Calculated properties

Task: estimate the PBEsol result for WRu2 [I4/mmm, tetragonal].
Answer: unit cell volume 85.10 Å³ and number of atoms in the cell 6

Q: What does PBEsol give for HfAuSn [F-43m, cubic]?
A: The unit cell volume is 265.6 Å³ and the number of atoms in the cell is 12.

Task: estimate the MEAM (force field) result for Co3Cu [Pm-3m, cubic].
Answer: unit cell volume (4 atoms) 45.54 Å³

Q: What does r2SCAN give for hexagonal Ni3N?
A: The unit cell volume is 76.80 Å³ and the number of formula units Z is 2.

Task: estimate the EAM (force field) result for Cu2AuAg [Pmm2, orthorhombic].
Answer: unit cell volume 58.92 Å³ and number of formula units Z 1

Task: estimate the HSE06+D3(BJ) result for MgHg2Cl6 [C2/m, monoclinic].
Answer: unit cell volume 433.2 Å³ and number of atoms in the cell 18

Q: What does PBEsol give for MnFe [P4/nmm]?
A: The unit cell volume is 42.82 Å³ and the number of atoms in the cell is 4.

Task: estimate the PBE result for FeNi3B2 [Fmm2, orthorhombic].
Answer: unit cell volume (24 atoms) 212.8 Å³ and volume per atom 8.865 Å³

Q: What does HSE06 give for Cs2NaZnF6 [Fm-3m]?
A: The unit cell volume (40 atoms) is 683.2 Å³.

Q: What does r2SCAN give for V2Al [I4/mmm, tetragonal]?
A: The unit cell volume is 84.72 Å³, the number of atoms in the cell is 6 and the volume per atom is 14.12 Å³.

Q: What does HSEsol give for Na2ZnGe2S6 [Cc, monoclinic]?
A: The unit cell volume is 1006 Å³ and the number of atoms in the cell is 44.

Task: estimate the PBEsol result for MoTiN [Pmn2_1, orthorhombic].
Answer: unit cell volume (6 atoms) 71.09 Å³ and volume per atom 11.85 Å³

Task: estimate the HSE06 result for CsAcS2 [R3m, rhombohedral].
Answer: unit cell volume (hexagonal axes) 422.3 Å³, number of atoms in the cell 12 and volume per atom 35.19 Å³

Task: estimate the PET-MAD-S 1.6 (machine-learned potential) result for CdHgSTe [Pmm2, orthorhombic].
Answer: unit cell volume 121.4 Å³ and number of formula units Z 1

Task: estimate the PET-OMat-S (machine-learned potential) result for Ru2Si3 [P-3m1, trigonal].
Answer: unit cell volume (Z = 1) 71.11 Å³

Q: What does PET-OMat-S (machine-learned potential) give for NpTe [Fm-3m]?
A: The unit cell volume is 241.7 Å³, the number of formula units Z is 4 and the volume per atom is 30.21 Å³.

Task: estimate the r2SCAN result for YCu2As2 [P-3m1, trigonal].
Answer: unit cell volume (5 atoms) 92.95 Å³

Q: What does LDA give for LaSc2Br3At6 [Cm]?
A: The unit cell volume (Z = 2) is 885.1 Å³.

Q: What does PBEsol give for In4NAs2Bi [I-4, tetragonal]?
A: The unit cell volume is 420.6 Å³, the number of atoms in the cell is 16 and the volume per atom is 26.29 Å³.

Q: What does HSE06 give for Hf6Bi2As [P-62m, hexagonal]?
A: The unit cell volume is 195.5 Å³, the number of atoms in the cell is 9 and the volume per atom is 21.73 Å³.

Task: estimate the SevenNet-l3i5 (machine-learned potential) result for HfTi2VO8 [Pmmm].
Answer: unit cell volume (Z = 1) 133.5 Å³

Q: What does HSE06+D3 give for MgSn4ZnO6 [Cm, monoclinic]?
A: The unit cell volume (24 atoms) is 417.4 Å³ and the volume per atom is 17.39 Å³.

Q: What does PBEsol give for RbKNaAs [P6_3mc, hexagonal]?
A: The unit cell volume is 268.2 Å³, the number of atoms in the cell is 8 and the volume per atom is 33.52 Å³.

Task: estimate the r²SCAN+rVV10 result for Rb2HfBrCl5 [I4mm, tetragonal].
Answer: unit cell volume 520.2 Å³ and number of formula units Z 2

Q: What does r²SCAN+rVV10 give for CaPbF6 [R-3, rhombohedral]?
A: The unit cell volume (hexagonal axes, 24 atoms) is 371.8 Å³.

Q: What does WC give for C5Si3 [Cm]?
A: The unit cell volume (Z = 2) is 149.3 Å³.

Task: estimate the r2SCAN result for MgZnGa [P4/nmm, tetragonal].
Answer: unit cell volume (6 atoms) 106.1 Å³

Task: estimate the r2SCAN result for Sc4PdAg [Cmmm].
Answer: unit cell volume (Z = 2) 255.2 Å³

Task: estimate the r2SCAN result for YMgFeCoGe2 [P-4m2, tetragonal].
Answer: unit cell volume (12 atoms) 210.8 Å³

Q: What does r2SCAN give for TiTa3N4 [Pm-3m, cubic]?
A: The unit cell volume is 82.96 Å³ and the number of formula units Z is 1.

Q: What does r2SCAN give for SrIr4B4 [I4/m]?
A: The unit cell volume (18 atoms) is 236.9 Å³.

Q: What does r2SCAN give for TiMo2 [P-3m1, trigonal]?
A: The unit cell volume (Z = 1) is 47.36 Å³.